Computed values

Ag2CdSiSe2S2 (space group Pc); HSE; unit cell volume 386.8 Å³; number of atoms in the cell 16; volume per atom 24.18 Å³
Cd₂ZnS₂Te (space group Imm2, #44); vdW-DF2; unit cell volume (Z = 2) 351.3 Å³